DFT results

When the (001) surface of MgCdGe2P4 in I-4 (ending in half a plane of P over CdGe and, on the other side, ending in half a plane of P over MgGe) is calculated with DFT (r2SCAN), the average surface energy of the two slab faces is 0.89 J m⁻², the occupied surface-state energy relative to the VBM is 0.43 eV, the surface LUMO depth below the bulk conduction band minimum is 0.73 eV and the mean surface stress (f_xx + f_yy)/2 (tension positive) is 1.3 N/m.

When tetragonal TiMo2Ga2 in P4/mbm, tetragonal is calculated with DFT (PBEsol), the bulk elastic modulus is 192 GPa.

When rhombohedral PtSn3S8 in R-3m, rhombohedral is calculated with r2SCAN+rVV10, the effective mass of electrons in the (001) plane is 0.45 m0 and the electron effective mass along [001] is 0.58 m0.

We ran SevenNet-0 (machine-learned potential) on LiAgIn2Se4 in Ama2 and found that its G_H is 9.58 GPa, its Young's modulus (Voigt–Reuss–Hill average) is 26.13 GPa, its max. Γ phonon freq. (computed cell) is 327.9 cm^-1, its ΔE vs. I-4 order is 33.80 meV/atom, its Hill-averaged Poisson ratio is 0.364 and its speed of sound (longitudinal, polycrystalline) is 3.034 km/s.

We ran hybrid DFT (HSE06) on monoclinic Zn2BeSe3 in Cc, monoclinic and found that its computed smallest direct gap is 3.23 eV and its computed E_gap with SO coupling is 3.09 eV.

When hexagonal magnesium telluride in P6_3/mmc, hexagonal is calculated with r2SCAN with spin–orbit coupling, the spin splitting of the valence band is 0.00 meV, the linear-in-k valence-band spin-splitting parameter is 0.00 eV Å, the SOC-induced conduction-band spin splitting is 0.00 meV and the spin-splitting parameter α of the conduction band is 0.00 eV Å.

When tetragonal SrYPt2 in P4/mmm, tetragonal is calculated with DFT (r2SCAN), the computed E_gap with SO coupling is 0.00 eV.

We ran r2SCAN+rVV10 on PbSn3O8 in C222 and found that its shear modulus of elasticity is 45 GPa and its E-modulus is 123 GPa.

We ran r2SCAN+rVV10 on CrSiS3 in R-3 and found that its bulk elastic modulus is 43 GPa.

We ran DD-PBE0 on BaCaZnTe3 in Cmcm (+4.5% shear strain between [001] and [100]) and found that its computed E_gap is 2.17 eV.

When CaPd3Au2 in P6/mmm is calculated with DFT (r2SCAN), the ε_1 at 633 nm is -8.6 and the imaginary part of the dielectric constant at a wavelength of 633 nm is 20.

We ran SevenNet-0 (machine-learned potential) on orthorhombic Ba2Fe3O5 in Immm, orthorhombic and found that its atomic volume is 15.1 Å³ per atom.

We ran DFT (PBEsol) on trigonal CsRb2Cl3 in P-3m1, trigonal and found that its bulk elastic modulus is 16 GPa.

We ran DFT (r2SCAN) on hexagonal TiAgAl6 in P-6m2, hexagonal and found that its ħω_p is 5.28 eV, its r.m.s. Fermi speed is 6.88 ×10⁵ m/s, its interconnect figure of merit ρλ is 12.8 ×10⁻¹⁶ Ω m², its smallest intraband plasma frequency is 4.28 eV, its max. plasma freq. is 5.72 eV and its ρλ product along the best axis is 11.3 ×10⁻¹⁶ Ω m².

When hexagonal Sc7P3 in P6_3mc, hexagonal is calculated with DFT (r2SCAN), the N(E_F) is 0.56 per eV per atom.

We ran DFT (r2SCAN) on orthorhombic V14WMo in Cmmm, orthorhombic and found that its computed E_gap with SO coupling is 0.00 eV.